BiIPt in Cmcm, no. 63 / r2SCAN+rVV10 / magnetic moment: 0.0 μB per atom
FeGd₂H₆ in Fm3̄m, no. 225 / r2SCAN / magnetic moment: 1.8 μB per atom